DFT results

| formula | space group | case | method | remark | result | expt. |
|---|---|---|---|---|---|---|
| NbRuCu4 | F-43m | - | r2SCAN | - | density of states within about 0.2 eV of the Fermi level 0.563 states/eV per atom; Drude plasma energy (mean over directions) 3.155 eV; resistivity times mean free path, ρλ (mean over directions) 15.20 10⁻¹⁶ Ω m² | - |
| SnIn | C2/m | - | PBEsol | - | density of states within about 0.2 eV of the Fermi level 0.474 states/eV per atom; mean Fermi velocity 13.10 10⁵ m/s | - |
| Zr3Fe2Cu | Cmmm | (001)-plane biaxial strain: +2% | r2SCAN | - | density of states within about 0.2 eV of the Fermi level 0.600 states/eV per atom; energy relative to the unstrained cell 11.32 meV/atom; mean in-plane stress, positive in tension 5.535 GPa | - |
| PdCuSn | I4/mmm | (001) slab, d_slab = 13.5 Å | HSEsol | doubtful | density of states within about 0.2 eV of the Fermi level 0.435 states/eV per atom | - |
| PtAg3 | Pm-3m | - | vdW-DF-cx | doubtful | density of states within about 0.2 eV of the Fermi level 0.279 states/eV per atom | - |
| Ti2CoAl3 | R-3m | on the lattice of Ti2AgAl3 | TPSS | - | density of states within about 0.2 eV of the Fermi level 1.115 states/eV per atom | - |
| Sr4CaZn | P4/mmm | under biaxial strain of -3.6% in the (001) plane, other dimensions fixed | r2SCAN | - | density of states within about 0.2 eV of the Fermi level 1.108 states/eV per atom; energy relative to the unstrained cell 13.83 meV/atom; mean in-plane stress, positive in tension -1.521 GPa | - |
| ZrFeRhGa | F-43m | (001)-plane biaxial strain: -0.75% | PBEsol | - | density of states within about 0.2 eV of the Fermi level 0.160 states/eV per atom; mean Fermi velocity 2.869 10⁵ m/s; energy relative to the unstrained cell 1.641 meV/atom; mean in-plane stress, positive in tension -2.443 GPa | - |
| PdPt2As2 | R-3m | - | HSE06 | - | density of states within about 0.2 eV of the Fermi level 0.324 states/eV per atom | - |
| cubic BaFeO3 | Pm-3m | - | LAK | - | density of states within about 0.2 eV of the Fermi level 0.184 states/eV per atom; spin polarisation near the Fermi level 39.34 %; largest spin moment on one atom 3.617 μB | - |
| AgSn2 | Fm-3m | - | MS-B86bl | doubtful | density of states within about 0.2 eV of the Fermi level 0.508 states/eV per atom; mean Fermi velocity 10.64 10⁵ m/s | - |
| Ga2Al | P4/mmm | (001) surface, 12.2 Å film | PBEsol+SOC | doubtful | density of states within about 0.2 eV of the Fermi level 0.338 states/eV per atom | - |
| Pd5AuAg2 | P2/m | - | HISS | - | density of states within about 0.2 eV of the Fermi level 0.471 states/eV per atom | - |
| Sc2Ti2Sn2N | I4/mmm | (001) slab, d_slab = 14.7 Å | HSE06 | - | density of states within about 0.2 eV of the Fermi level 0.489 states/eV per atom | - |
| V7InN2 | P4/mmm | - | r2SCAN | doubtful | density of states within about 0.2 eV of the Fermi level 0.954 states/eV per atom | - |
| Ti3Zn2Ga | P4/mmm | (001)-plane biaxial strain: +1.5% | r²SCAN+SOC | - | density of states within about 0.2 eV of the Fermi level 0.906 states/eV per atom; energy relative to the unstrained cell 2.306 meV/atom; mean in-plane stress, positive in tension 1.347 GPa | - |
| Ag3InSnBi | R3 | - | HSE06 | doubtful | density of states within about 0.2 eV of the Fermi level 0.300 states/eV per atom | - |
| Sc4NiCu3 | P4/mmm | (110) slab, d_slab = 11.2 Å | r2SCAN | - | density of states within about 0.2 eV of the Fermi level 0.779 states/eV per atom | - |
| Ca2Ni2O5 | P4/mmm | - | WC | - | density of states within about 0.2 eV of the Fermi level 0.723 states/eV per atom | - |
| TaFeAuAl | F-43m | - | PBEsol | not the ground state | density of states within about 0.2 eV of the Fermi level 0.566 states/eV per atom; mean Fermi velocity 4.196 10⁵ m/s; spin polarisation near the Fermi level -36.14 %; elastic constant C11 175.1 GPa; elastic constant C12 192.0 GPa; elastic constant C44 59.79 GPa | - |
| Sr2RuAlO6 | Fm-3m | - | PBEsol | not the ground state | density of states within about 0.2 eV of the Fermi level 0.332 states/eV per atom; spin polarisation near the Fermi level 10.10 %; shear modulus (Hill average) 105.3 GPa; Young's modulus (Hill average) 263.5 GPa; elastic constant C11 304.1 GPa; elastic constant C12 112.2 GPa | - |
| CoAg4Cu3 | P3m1 | +0.75% biaxial strain in the (10-10) plane | r2SCAN | - | density of states within about 0.2 eV of the Fermi level 0.380 states/eV per atom; spin polarisation near the Fermi level -27.66 %; largest spin moment on one atom 2.067 μB; energy relative to the unstrained cell 0.509 meV/atom; mean in-plane stress, positive in tension 1.062 GPa | - |
| Ti3Cu | Pm-3m | -1% biaxial strain in the (110) plane | WC | - | density of states within about 0.2 eV of the Fermi level 1.624 states/eV per atom; mean Fermi velocity 1.679 10⁵ m/s | - |
| InSnP | I4mm | - | PBEsol | - | density of states within about 0.2 eV of the Fermi level 0.456 states/eV per atom; mean Fermi velocity 9.631 10⁵ m/s | - |
| P3-NaVS2 | - | under uniaxial strain of +2% in the [11-20] direction | PBEsol | not the ground state | density of states within about 0.2 eV of the Fermi level 0.947 states/eV per atom; mean Fermi velocity 0.937 10⁵ m/s; spin polarisation near the Fermi level 97.77 %; largest spin moment on one atom 1.807 μB; energy relative to the unstrained cell -0.654 meV/atom; uniaxial stress, positive in tension 0.453 GPa | - |
| Pt3SeTe5 | P31m | (10-10) slab, d_slab = 6.0 Å | PBEsol | - | density of states within about 0.2 eV of the Fermi level 0.476 states/eV per atom | - |
| hexagonal Mn3Ge | P63/mmc | under uniaxial strain of -2.25% in the [0001] direction, other dimensions fixed | r2SCAN | - | density of states within about 0.2 eV of the Fermi level 0.674 states/eV per atom; spin polarisation near the Fermi level -17.54 %; largest spin moment on one atom 3.487 μB; energy relative to the unstrained cell 4.104 meV/atom; uniaxial stress, positive in tension -4.200 GPa | unstrained Mn3Ge (D0_19, P63/mmc): ordered moment = 2.4 μB (for Mn, 77 K, composition Mn3.4Ge) |
| Rh5GaAs | P4/mmm | - | AM05+SOC | - | density of states within about 0.2 eV of the Fermi level 0.856 states/eV per atom | - |
| Cu7Al | P-6m2 | - | HSE06 | doubtful | density of states within about 0.2 eV of the Fermi level 0.162 states/eV per atom | - |
| SrMg3Cu2 | P6/mmm | on the lattice of SrMg3Ag2 | r2SCAN | - | density of states within about 0.2 eV of the Fermi level 0.498 states/eV per atom; Drude plasma energy (mean over directions) 5.744 eV; Drude plasma energy (in the basal plane) 5.147 eV; Drude plasma energy (along c) 6.783 eV; resistivity times mean free path, ρλ (mean over directions) 12.73 10⁻¹⁶ Ω m²; resistivity times mean free path, ρλ (in the basal plane) 14.93 10⁻¹⁶ Ω m² | - |
| MnCo2Si | Fm-3m | in the unit cell of MnRh2Si | r2SCAN | - | density of states within about 0.2 eV of the Fermi level 0.530 states/eV per atom; mean Fermi velocity 3.881 10⁵ m/s; spin polarisation near the Fermi level 19.29 %; shear modulus (Hill average) 59.71 GPa; Young's modulus (Hill average) 139.7 GPa; elastic constant C11 136.8 GPa | - |
| NiCuIn | Amm2 | - | OFR2 | - | density of states within about 0.2 eV of the Fermi level 0.432 states/eV per atom | - |